Calculated properties

When I-43d Y2C3(110) on Fm-3m Co2FeAl(110) is calculated with r2SCAN+rVV10, the work of separation is 2.65 J m⁻², the closest atomic contact across the interface is 2.02 angstrom and the work function difference (Y₂C₃ minus Co₂FeAl) is -1.76 eV.

We ran r2SCAN+rVV10 on a random alloy of Ga0.756Al0.244Sb (space group F-43m) and found that its average first-neighbour Ga–Sb interatomic distance is 2.65 angstrom and its average first-neighbour Al–Sb interatomic distance is 2.66 angstrom.

We ran r2SCAN with HSE06 band edges on Co at the Ti position in Sr₆TiO₈ (space group Fm-3m, No. 225) (remark: further charges may be stable) and found that its 300 K emission peak width (FWHM) for capture of a VBM hole by the -2 charge state is 0.62 eV.

When RbNbSe₃ (space group P2₁2₁2₁, No. 19) is calculated with hybrid DFT (HSE06), the calculated smallest direct band-gap energy Eg,dir is 1.22 eV.

We ran HSE06 with spin-orbit coupling where it matters, over all directions on gamma-germanium telluride (space group Pnma, No. 62) (carriers: electrons) and found that its conduction-band effective mass is 0.19 m₀.

When the Hf 4f core level of 1T-HfS2 (space group P-3m1) (reference: hafnium, in space group 194) is calculated with DFT (r2SCAN), the EB measured from E_VBM is 15.42 eV, the ΔBE is 1.22 eV, the initial-state component of the XPS chemical shift is 0.17 eV and the core-hole screening contribution to the binding energy shift is 1.04 eV.

We ran DFT (r2SCAN) on V₂Ni₈Rh (space group C2/m, No. 12) and found that its elastic tensor component C11 is 388 GPa, its elastic tensor component C12 is 191 GPa, its elastic tensor component C13 is 113 GPa, its elastic tensor component C22 is 319 GPa, its elastic tensor component C23 is 185 GPa and its elastic tensor component C33 is 384 GPa.

When titanite-type CaAlSiO₄F is calculated with DFT (r2SCAN), the ω_max is 1034 cm-1, the highest zone-centre LO frequency is 1034 cm-1, the mean vibrational frequency is 461 cm-1, the Debye temperature from the mean lattice vibrational frequency is 885 K, the largest gap in the vibrational density of states (VDOS) is 194 cm-1 and the ZPE is 85.8 meV per atom.

When Bi₂O₂Se(103) deposited on Sb₂Te₃(0001) is calculated with r2SCAN+rVV10, the work of separation is 0.38 J m⁻², the closest atomic contact across the interface is 3.20 angstrom and the interface dipole potential is 0.16 eV.

When ordered NbW₂.₅Mo₂.₅ (space group C2/m, No. 12) is calculated with DFT (r2SCAN), the plasma energy is 6.69 eV, the RMS Fermi velocity is 8.21 ×10⁵ m/s, the ρ0λ product is 9.44 ×10⁻¹⁶ Ω m², the smallest intraband plasma frequency is 6.57 eV, the Drude plasma energy (maximum over directions) is 6.78 eV and the resistivity × MFP along the best axis is 9.20 ×10⁻¹⁶ Ω m².

We ran r2SCAN+U on K₃Fe₂O₄ (space group Fdd2, No. 43) and found that its modulus of elasticity in shear is 32.9 GPa, its elastic modulus (E) is 84.9 GPa, its Poisson's ratio ν is 0.29, its calculated density is 3.39 g/cc, its bulk modulus (K) is 66.9 GPa and its universal anisotropy is 0.05.

When amorphous C (density 2.484 g/cm³) is calculated with r2SCAN+rVV10 (remark: a learned potential made the glass), the isochoric specific heat capacity from harmonic phonons at 100 K is 0.108 kJ/(kg K), the isochoric specific heat capacity from harmonic phonons at 150 K is 0.245 kJ/(kg K), the isochoric specific heat capacity from harmonic phonons at 200 K is 0.406 kJ/(kg K), the isochoric specific heat capacity from harmonic phonons at 250 K is 0.573 kJ/(kg K), the isochoric specific heat capacity from harmonic phonons at 300 K is 0.734 kJ/(kg K) and the isochoric specific heat capacity from harmonic phonons at 400 K is 1.02 kJ/(kg K).